{"formula": "InRuF6", "sg": "R-3", "xc": "r²SCAN", "5s-projected electron count per In site in the occupied bands": 0.4, "mean energy of the filled indium 5s states measured from the valence band edge [eV]": -8.06, "5p-projected electron count per In site in the occupied bands": 0.5, "mean energy of the filled indium 5p states measured from the valence band edge [eV]": -6.54, "4d-projected electron count per Ru site in the occupied bands": 6.0, "mean energy of the filled ruthenium 4d states measured from the valence band edge [eV]": -2.27}
{"formula": "ordered In0.5Ga0.25Al0.25P", "sg": "Pm, no. 6", "case": "-3% [010] uniaxial strain", "xc": "LDA", "remark": "without LO-TO splitting", "highest phonon wavenumber at q = 0 (without LO–TO splitting) [cm⁻¹]": 430}
{"formula": "intermetallic Ir7Pt", "sg": "Fm-3m, no. 225", "xc": "r²SCAN", "N(E) within ~0.4 eV of EF [states/eV per atom]": 1.049}
{"formula": "intermetallic NiRh4In5", "sg": "P4/mmm, no. 123", "xc": "r²SCAN", "unscreened free-electron (Drude) plasma energy [eV]": 4.53, "lowest bare plasma energy over all polarisations [eV]": 4.47, "energy of the lowest-lying plasmon [eV]": 12.26, "−ε1/ε2 at 633 nm": 0.06, "solar absorptivity of the opaque material [%]": 44, "visible transmittance T_vis at a film thickness of 10 nm [%]": 34}
{"formula": "Th3AsN3", "sg": "R-3, no. 148", "xc": "r²SCAN", "m* of holes parallel to the (001) plane [m0]": 2.8, "hole eff. mass (c direction) [m0]": 1.0}
{"formula": "aluminum molybdenum fluoride Al2MoF9", "sg": "P-3m1, no. 164", "xc": "r2SCAN+U", "Weiss temperature θW [K]": -4.7}
{"formula": "La4NiSn3", "sg": "Pmm2", "xc": "r²SCAN", "bulk resistivity times mean free path along the axis where the product is largest [×10⁻¹⁶ Ω m²]": 65.4, "spin polarisation of the current [%]": 12}
{"formula": "Ba4CaMn2O9", "sg": "P321", "xc": "r2SCAN+U", "m* of holes parallel to the (001) plane [m0]": 14, "hole eff. mass (c direction) [m0]": 16}